Computed values

When the (010) surface plane of monoclinic aluminum niobate [C2/m] (terminated by AlNbO4 over AlNbO4, from the bulk band edges) is calculated with r2SCAN, the surface ionization energy is 8.5 eV.
When TlZnPdF6 [Imma] is calculated with HSE06, the sizes of the largest moments within atomic spheres (Pd) is 0.60 μB.
When Al-site Si in delafossite copper aluminum oxide [R-3m] (at the allowed chemical potentials that minimize its formation energy) is calculated with r2SCAN with HSE06 band edges, the formation energy with Fermi level at valence band top (charge +1) is 0.25 eV, the formation energy with Fermi level at valence band top (charge 0) is 3.62 eV and the formation energy with Fermi level at valence band top (charge -1) is 7.34 eV.
We ran r2SCAN on La2Ni4AuSn3 [P-4m2] and found that its states at Fermi level with spin-orbit coupling is 0.73 per eV per atom.
We ran r2SCAN on hexagonal lithium zinc antimonide [P63mc] and found that its spontaneous polarisation is 54.4 μC/cm², its switching barrier upper bound is 106 meV/atom, its polar well depth upper bound is 106 meV/atom, its ideal switching field upper bound is 20.8 MV/cm and its non-polar reference's energy above the crystal is 106 meV/atom.
When C12H23BrO3 [P-1] is calculated with r2SCAN+rVV10, the energy above hull is 125 meV/atom, the cohesive energy is 4.29 eV/atom and the density is 1.49 g/cm³.
We ran HSE06 on a pair made of Hf-site La and an O-site vacancy in ordered Hf0.5Zr0.5O2 [Pc] (atomically ordered alloy) and found that its net spin moment (charge +2) is 1 μB, its net spin moment (charge +1) is 0 μB, its net spin moment (charge 0) is 1 μB, its net spin moment (charge -1) is 0 μB, its net spin moment (charge -2) is 1 μB and its net spin moment (charge -3) is 0 μB.
When brucite magnesium hydroxide is calculated with PBE0, the formation energy is -1.8 eV per atom. Measurements on Mg(OH)2 (P-3m1) find a formation enthalpy of -924.54 kJ/mol (298.15 K).